First-principles data

| Crystal | Symmetry | System | Method | Constant-volume heat capacity at 298 K (r2SCAN, harmonic approximation) [J/(mol K)] |
|---|---|---|---|---|
| CsCu4S3 | P4/mmm, tetragonal | element: Cu | r²SCAN, harmonic, at constant volume | 188.8 |